Calculated properties

formula & space group & case & method & remark & result \\
\hline
trigonal Zr-Ti-Pt compound ZrTi2Pt9 & P-3m1 & - & OFR2 & - & density of states within about 0.4 eV of the Fermi level 0.577 states/eV per atom \\
hexagonal Ta4ZnGaC2 (tantalum zinc gallium carbide) & P-6m2 & - & TM & - & density of states within about 0.4 eV of the Fermi level 0.365 states/eV per atom \\
cubic NiAlGe (nickel aluminum germanide) & F-43m & point defect Co_Ni, 1 out of 8 & DFT-PBEsol & - & density of states within about 0.4 eV of the Fermi level 0.385 states/eV per atom \\
Au3Co2NiO6 & C2/m & - & DFT-HSE06 & not the ground state & density of states within about 0.4 eV of the Fermi level 0.096 states/eV per atom; spin polarisation near the Fermi level 8.97 %; largest spin moment on one atom 1.691 μB \\
orthorhombic Ru-Bi compound RuBi & Pnma & - & DFT-r2SCAN & - & density of states within about 0.4 eV of the Fermi level 0.861 states/eV per atom \\
Pd9AlIn2 & Immm & +2.4% biaxial strain in the (001) plane & vdW-DF-cx & - & density of states within about 0.4 eV of the Fermi level 0.581 states/eV per atom \\
SrScS2 & Imma & C2/m order & DFT-PBEsol & - & density of states within about 0.4 eV of the Fermi level 0.412 states/eV per atom; shear modulus (Hill average) 48.05 GPa; Young's modulus (Hill average) 118.9 GPa; highest zone-centre vibration of the computed cell 330.1 cm⁻¹; energy relative to the R-3m order 76.96 meV/atom; Poisson's ratio (Hill average) 0.237 \\
tetragonal Ta-Nb-Pd compound TaNbPd & P4/nmm & - & rMS-RPBEl & - & density of states within about 0.4 eV of the Fermi level 0.766 states/eV per atom \\
C15 Cr2Nb & Fd-3m & point defect Sb_Cr, 1 out of 16 & BLYP & - & density of states within about 0.4 eV of the Fermi level 1.084 states/eV per atom \\
Ca2N & R-3m & neutral O interstitial, 36-atom cell & DFT-PBEsol & - & density of states within about 0.4 eV of the Fermi level 0.286 states/eV per atom \\
monoclinic Sr2W3O8 (strontium tungsten oxide) & C2/m & (010) biaxial strain, ε = -3.6% & vdW-DF-cx & - & density of states within about 0.4 eV of the Fermi level 0.121 states/eV per atom \\
cubic palladium dibromide & Pa-3 & - & DFT-HSE06 & - & density of states within about 0.4 eV of the Fermi level 0.503 states/eV per atom \\
V3Rh5 & Amm2 & neutral Rh vacancy (site 2 of 3), 32-atom cell & DFT-HSE06 & doubtful: the cells may be in different spin or electronic states, so their differences needn't come from the stated change & density of states within about 0.4 eV of the Fermi level 0.510 states/eV per atom; net spin moment of the cell 15.77 μB \\
cubic Nb-Pd compound Nb3Pd & Pm-3n & point defect H_i^{0}, 32-atom supercell & r2SCAN+SOC & - & density of states within about 0.4 eV of the Fermi level 1.019 states/eV per atom \\
ScTe3 (scandium telluride) & - & point defect v_Sc^{0} in a sheet, 32-atom supercell & DFT (LDA) & doubtful & density of states within about 0.4 eV of the Fermi level 0.441 states/eV per atom \\
TiAl2 & I41/amd & - & TPSS & - & density of states within about 0.4 eV of the Fermi level 0.453 states/eV per atom \\